Calculated properties

rhombohedral ordered PbS₀.₈Se₀.₂ (R3̄m); PBE; cell parameter a: 4.274 Å; unit-cell edge length c: 52.35 Å; D_calc: 7.478 g cm⁻³; mean nearest-neighbor separation: 3.014 Å; shortest interatomic distance: 3.005 Å
orthorhombic intermetallic SrPtAl (Pnma); r2SCAN; V/N: 22.8 Å^3/atom